Si:B ([B] = 10^18.5 cm⁻³) grown at 1100 °C | Our DFT code (r²SCAN) | log₁₀ of the hole density in cm⁻³ 18.50 | log₁₀(solubility/cm⁻³) 20.00 | dopant supersaturation -0.495 eV
WSe2:Nb (N_Nb = 10^20.6 cm⁻³, T_growth = 1100 °C, anion share = 0.65) | Our DFT code (r²SCAN) | log₁₀ of the hole density in cm⁻³ 20.60 | log₁₀(solubility/cm⁻³) 21.08 | dopant supersaturation -0.328 eV
diamond (C), doped with 10^19 cm⁻³ B, grown at 1300 °C | VASP (PBEsol) | log₁₀ of the hole density in cm⁻³ 17.73 | acceptor ionization energy 0.253 eV | dopant supersaturation -0.492 eV
BAs:Be (N_Be = 10^19.15 cm⁻³, T_growth = 900 °C, anion share = 0.5) | HSE06 (33% exact exchange in cubic BN) defect energies in mass action | log₁₀ of the hole density in cm⁻³ 19.15 | dopant supersaturation 0.0594 eV
CdTe, doped with 10^18.35 cm⁻³ As, grown at 950 °C with anion share 0.3 | VASP (PBEsol with hybrid band edges) | log₁₀ of the hole density in cm⁻³ 17.71 | acceptor ionization energy 0.0729 eV | log10(compensating charge concentration [cm^-3]) 17.98 | dopant supersaturation -0.259 eV
AlSb:Zn (N_Zn = 10^19.95 cm⁻³, T_growth = 900 °C, anion share = 0.6) | Our DFT code (r²SCAN) | log₁₀ of the hole density in cm⁻³ 19.95 | acceptor ionization energy 0.0334 eV | dopant supersaturation -0.378 eV
WS2:Ta (N_Ta = 10^20.35 cm⁻³, T_growth = 700 °C, anion share = 0.6) | Our DFT code (r²SCAN) | log₁₀ of the hole density in cm⁻³ 20.35 | acceptor ionization energy 0.110 eV | dopant supersaturation -0.0972 eV
4H-SiC with aluminum and germanium doping concentrations of 10^20.7 and 10^19.8 cm^-3, respectively, grown at 1525 °C and anion share 1 | Our DFT code (r²SCAN) | log₁₀ of the hole density in cm⁻³ 20.70 | acceptor ionization energy 0.160 eV | log₁₀(solubility/cm⁻³) 19.96 | dopant supersaturation 0.592 eV
GaSb:Si (N_Si = 10^20.38 cm⁻³, T_growth = 520 °C, anion share = 0.5) | Our DFT code (r²SCAN) | log₁₀ of the hole density in cm⁻³ 20.32 | dopant supersaturation 0.235 eV
SnSe:Na (N_Na = 10^18.1 cm⁻³, T_growth = 300 °C, anion share = 1) | VASP (PBEsol with hybrid band edges) | log₁₀ of the hole density in cm⁻³ 18.22 | dopant supersaturation -0.295 eV
Ge_(1−x)Si_x (x = 10%) co-doped with 10^20.3 cm⁻³ Ga and 10^19.8 cm⁻³ Sb and grown at 900 °C | Our DFT code (r²SCAN) | log₁₀ of the hole density in cm⁻³ 20.13 | acceptor ionization energy 0.0116 eV | log₁₀(solubility/cm⁻³) 20.95
lithium-doped ZnTe containing 8 mol% MgTe, with a dopant concentration of 10^18.7 cm⁻³, after growth in 10^−2.5 bar of hydrogen at 925 °C and anion share 1 followed by annealing at 900 °C | VASP (PBEsol with hybrid band edges) | log₁₀ of the hole density in cm⁻³ 18.11 | dopant supersaturation -0.435 eV
Na-doped (10^19 cm⁻³) SnSe alloyed with 30% SnS and grown at 600 °C with an anion share of 1 | Our DFT code (r²SCAN) | log₁₀ of the hole density in cm⁻³ 20.23 | log10(compensating charge concentration [cm^-3]) 14.62 | log₁₀(solubility/cm⁻³) 20.56 | dopant supersaturation -0.381 eV
beryllium-doped InP containing 15 mol% GaP, with a dopant concentration of 10^18.3 cm⁻³, after growth in 10^−1 bar of hydrogen at 720 °C and anion share 0.75 followed by annealing at 550 °C | VASP (PBEsol) | log₁₀ of the hole density in cm⁻³ 18.21 | acceptor ionization energy 0.0340 eV | log10(compensating charge concentration [cm^-3]) 14.6 | dopant supersaturation 0.135 eV